Calculated properties

Ca₃Rh [Pnma, No. 62] by r2SCAN meta-GGA -> small-sphere absorption in water over the 400–700 nm range 30 μm²/μm³, small-sphere absorption in water over the 700–1350 nm range 7.8 μm²/μm³
Tl2Te2Se3 [C2/m] by r2SCAN+rVV10 -> small-sphere absorption in water over the 400–700 nm range 11 μm²/μm³, small-sphere absorption in water over the 700–1350 nm range 7.5 μm²/μm³
CaIr₂Ga₂ [I4/mmm, No. 139] by r2SCAN meta-GGA -> small-sphere absorption in water over the 400–700 nm range 18 μm²/μm³, small-sphere absorption in water over the 700–1350 nm range 4.1 μm²/μm³
Ca₃CuAl₃Sn₂ [P6̄2m, No. 189] by r2SCAN meta-GGA -> small-sphere absorption in water over the 400–700 nm range 16 μm²/μm³, small-sphere absorption in water over the 700–1350 nm range 4.3 μm²/μm³
TiFeNi₂ [P4/mmm, No. 123] by r2SCAN meta-GGA -> small-sphere absorption in water over the 400–700 nm range 9.1 μm²/μm³, small-sphere absorption in water over the 700–1350 nm range 2.6 μm²/μm³
Sc₂Pd₂In [P4/mbm, No. 127] by r2SCAN meta-GGA -> small-sphere absorption in water over the 400–700 nm range 19 μm²/μm³, small-sphere absorption in water over the 700–1350 nm range 5.2 μm²/μm³
NbAu4Zn [P4/mmm] by r2SCAN meta-GGA -> small-sphere absorption in water over the 400–700 nm range 18 μm²/μm³, small-sphere absorption in water over the 700–1350 nm range 3.2 μm²/μm³
TmPtIn [P6̄2m, No. 189] by r2SCAN meta-GGA -> small-sphere absorption in water over the 400–700 nm range 16 μm²/μm³, small-sphere absorption in water over the 700–1350 nm range 7.5 μm²/μm³
C15 LaNi₂ [Fd3̄m, No. 227] by r2SCAN meta-GGA -> small-sphere absorption in water over the 400–700 nm range 10 μm²/μm³, small-sphere absorption in water over the 700–1350 nm range 4.4 μm²/μm³
Y3RhGa3Sn2 [P-62m] by r2SCAN meta-GGA -> small-sphere absorption in water over the 400–700 nm range 11 μm²/μm³, small-sphere absorption in water over the 700–1350 nm range 3.3 μm²/μm³
Ni4AlSi2 [P21/m] by r2SCAN meta-GGA -> small-sphere absorption in water over the 400–700 nm range 20 μm²/μm³, small-sphere absorption in water over the 700–1350 nm range 5.8 μm²/μm³
Ag2Au2Sn [P4/mbm] by r2SCAN meta-GGA -> small-sphere absorption in water over the 400–700 nm range 19 μm²/μm³, small-sphere absorption in water over the 700–1350 nm range 1.9 μm²/μm³
Ba₂Ag₃Sn [Fmmm, No. 69] by r2SCAN meta-GGA -> small-sphere absorption in water over the 400–700 nm range 38 μm²/μm³, small-sphere absorption in water over the 700–1350 nm range 5.7 μm²/μm³
HfZrPd [P4/nmm, No. 129] by r2SCAN meta-GGA -> small-sphere absorption in water over the 400–700 nm range 14 μm²/μm³, small-sphere absorption in water over the 700–1350 nm range 4.2 μm²/μm³
CaYPtAu [Amm2, No. 38] by r2SCAN meta-GGA -> small-sphere absorption in water over the 400–700 nm range 22 μm²/μm³, small-sphere absorption in water over the 700–1350 nm range 7.0 μm²/μm³
Ca₄PdGe₃ [Pmm2, No. 25] by r2SCAN meta-GGA -> small-sphere absorption in water over the 400–700 nm range 17 μm²/μm³, small-sphere absorption in water over the 700–1350 nm range 7.4 μm²/μm³